Simulation summary

## ZrWSi (P3m1)
r2SCAN results
volume: 18.2 Å^3/atom

## Bi₃O₄I (C2/c, monoclinic)
r2SCAN+D4 results
volume: 20.8 Å^3/atom